tetragonal dysprosium copper silicide DyCu2Si2 in I4/mmm / r2SCAN / CIELAB lightness L*: 75 / CIELAB a* (+ red, − green): 6 / CIE b*: 1 / metric chroma C*_ab: 6
orthorhombic Ti-Rh-Pt-Cu compound TiRhPtCu in Pmmm / r2SCAN / CIELAB lightness L*: 85 / CIELAB a* (+ red, − green): -2 / CIE b*: -2 / metric chroma C*_ab: 2
hexagonal C2GeHf4Zn in P-6m2 / r2SCAN / CIELAB lightness L*: 76 / CIELAB a* (+ red, − green): 0.00 / CIE b*: 5 / metric chroma C*_ab: 5
cubic Y-Sc-Pd-Pt compound YScPdPt in F-43m / r2SCAN / CIELAB lightness L*: 76 / CIELAB a* (+ red, − green): -1 / CIE b*: 20 / metric chroma C*_ab: 20
cubic gold diantimonide (AuSb2) in Pa-3 / r2SCAN / CIELAB lightness L*: 83 / CIELAB a* (+ red, − green): 1 / CIE b*: -2 / metric chroma C*_ab: 2
tetragonal lanthanum iridium palladium silicide La2IrPd3Si4 in P-4m2 / r2SCAN / CIELAB lightness L*: 74 / CIELAB a* (+ red, − green): 3 / CIE b*: 1 / metric chroma C*_ab: 3
orthorhombic palladium lead telluride Pd3Pb2Te2 in Pmmn / r2SCAN / CIELAB lightness L*: 75 / CIELAB a* (+ red, − green): 1 / CIE b*: -3 / metric chroma C*_ab: 3
orthorhombic V-Fe-Co-Ir compound VFeCoIr in Pmmm / r2SCAN / CIELAB lightness L*: 86 / CIELAB a* (+ red, − green): -1 / CIE b*: 1 / metric chroma C*_ab: 1
Pd7InS2 in I4/mmm / r2SCAN / CIELAB lightness L*: 79 / CIELAB a* (+ red, − green): 1 / CIE b*: 3 / metric chroma C*_ab: 3
tetragonal Ba-Au-Zn compound BaAuZn3 in I4mm / r2SCAN / CIELAB lightness L*: 86 / CIELAB a* (+ red, − green): -4 / CIE b*: 4 / metric chroma C*_ab: 6
monoclinic Ba-Pd-Sn compound BaPdSn in P21/c / r2SCAN / CIELAB lightness L*: 73 / CIELAB a* (+ red, − green): 5 / CIE b*: 3 / metric chroma C*_ab: 6
Sn3Sb4 in R-3m / r²SCAN+rVV10 / CIELAB lightness L*: 94 / CIELAB a* (+ red, − green): 0.00 / CIE b*: 0.00 / metric chroma C*_ab: 0.00
Sr7Pt3 in Pnma / r2SCAN / CIELAB lightness L*: 79 / CIELAB a* (+ red, − green): -6 / CIE b*: 18 / metric chroma C*_ab: 19
orthorhombic La-Rh-Ga compound La4Rh3Ga in Pmm2 / r2SCAN / CIELAB lightness L*: 79 / CIELAB a* (+ red, − green): 0.00 / CIE b*: 3 / metric chroma C*_ab: 3
rhombohedral Se3SiTe4Y8 in R-3m / r²SCAN+rVV10 / CIELAB lightness L*: 60 / CIELAB a* (+ red, − green): 2 / CIE b*: 4 / metric chroma C*_ab: 4
cubic barium calcium copper oxide Ba4CaCu3O9 in Pm-3n / r2SCAN / CIELAB lightness L*: 36 / CIELAB a* (+ red, − green): -5 / CIE b*: -7 / metric chroma C*_ab: 9
La2AuGe3 in C2/m / r2SCAN / CIELAB lightness L*: 74 / CIELAB a* (+ red, − green): 2 / CIE b*: -1 / metric chroma C*_ab: 2
hexagonal Pa-Hg compound PaHg in P-6m2 / r2SCAN / CIELAB lightness L*: 82 / CIELAB a* (+ red, − green): 5 / CIE b*: -1 / metric chroma C*_ab: 5
triclinic Ag-Al compound Ag2Al13 in P-1 / r2SCAN / CIELAB lightness L*: 93 / CIELAB a* (+ red, − green): 0.00 / CIE b*: -1 / metric chroma C*_ab: 1
tetragonal iron iridium silicide Fe6IrSi in P4/mmm / r2SCAN / CIELAB lightness L*: 81 / CIELAB a* (+ red, − green): 1 / CIE b*: 4 / metric chroma C*_ab: 5
tetragonal strontium calcium rhodium antimonide Sr2CaRh4Sb3 in P-4m2 / r2SCAN / CIELAB lightness L*: 75 / CIELAB a* (+ red, − green): 2 / CIE b*: 8 / metric chroma C*_ab: 8
monoclinic barium copper phosphide BaCuP2 in P2/m / r2SCAN / CIELAB lightness L*: 62 / CIELAB a* (+ red, − green): 3 / CIE b*: -2 / metric chroma C*_ab: 4
orthorhombic scandium phosphide Sc3P in Pnma / r2SCAN / CIELAB lightness L*: 73 / CIELAB a* (+ red, − green): 3 / CIE b*: 9 / metric chroma C*_ab: 9
Ti3ZnC in Cmcm / r2SCAN / CIELAB lightness L*: 73 / CIELAB a* (+ red, − green): 1 / CIE b*: 2 / metric chroma C*_ab: 2
tetragonal Rh-Ir-Pt compound Rh5IrPt4 in P4/mmm / r2SCAN / CIELAB lightness L*: 91 / CIELAB a* (+ red, − green): 0.00 / CIE b*: 3 / metric chroma C*_ab: 3
beta-TiFeH in Pmma / r2SCAN / CIELAB lightness L*: 74 / CIELAB a* (+ red, − green): 0.00 / CIE b*: -3 / metric chroma C*_ab: 3
orthorhombic Sc-Ru-Al compound Sc2Ru2Al in Immm / r2SCAN / CIELAB lightness L*: 79 / CIELAB a* (+ red, − green): 2 / CIE b*: 1 / metric chroma C*_ab: 2
Zr2Ni3Zn in P63/mmc / r2SCAN / CIELAB lightness L*: 84 / CIELAB a* (+ red, − green): -2 / CIE b*: 5 / metric chroma C*_ab: 5
monoclinic Ca-Ir-Al compound Ca2Ir2Al3 in C2/m / r2SCAN / CIELAB lightness L*: 75 / CIELAB a* (+ red, − green): -1 / CIE b*: 4 / metric chroma C*_ab: 4
orthorhombic Zr-V-Cr compound ZrVCr in Imma / r2SCAN / CIELAB lightness L*: 82 / CIELAB a* (+ red, − green): 4 / CIE b*: 3 / metric chroma C*_ab: 5
orthorhombic Ni-Zr-In compound Ni2ZrIn in Pmma / r2SCAN / CIELAB lightness L*: 79 / CIELAB a* (+ red, − green): 1 / CIE b*: 4 / metric chroma C*_ab: 4
cubic Sc-Mg-Cu compound ScMgCu2 in Fm-3m / r2SCAN / CIELAB lightness L*: 73 / CIELAB a* (+ red, − green): 15 / CIE b*: 7 / metric chroma C*_ab: 16